DFT results

When the Ti-Rh-Al compound Ti2RhAl3 in P63/mmc is calculated with r2SCAN meta-GGA, the interband ε2 (3 eV) is 11 and the interband ε2 (5 eV) is 11. When C3H6S4 in P21/c is calculated with r2SCAN+rVV10, the distance to the next valence band is 0.00 eV. When the Y-Ag-In compound Y3Ag4In2 in C2/m is calculated with r2SCAN meta-GGA, the electrons per atom (filled shells, Y 4d) is 2.0, the band centre from the Fermi level (filled shells, Y 4d) is -2.02 eV, the electrons per atom (filled shells, Ag 4d) is 9.7, the band centre from the Fermi level (filled shells, Ag 4d) is -5.04 eV, the electrons per atom (filled shells, In 5s) is 1.3 and the band centre from the Fermi level (filled shells, In 5s) is -5.87 eV. We ran HSE06 hybrid DFT on AlN in Fm-3m and found that its electronic permittivity is 4.76, its refractive index is 2.18, its birefringence is 0.000, its reflectance below the gap is 0.138 and its electronic polarisability is 2.18 Å³ per formula unit. As measured, AlN (P63mc) has an electronic permittivity of 4.6. As measured, AlN (wurtzite, P63mc) has a refractive index of 2.2 (300 K). We ran r2SCAN+rVV10 on the (111) surface of Tl4SeI2 in Pbam and found that its surface energy is 0.25 J/m². When Pt2CuZn in I4/mmm is calculated with DFT-LDA, the density of states within about 0.2 eV of the Fermi level is 0.354 states/eV per atom and the mean Fermi velocity is 7.958 10⁵ m/s. When the Mg-Ag-Zn compound MgAg3Zn3 in P63/m is calculated with r2SCAN meta-GGA, the colour CIELAB (L*) is 85, the colour CIELAB (a*) is 10, the colour CIELAB (b*) is 4 and the colour CIELAB (C*) is 10. We ran r2SCAN+rVV10 on Na(100) grown on MoSi2(001), coincidence cell 2 and found that its work of separation is 1.46 J/m², its shortest distance across is 3.04 Å and its contact potential is -1.88 eV.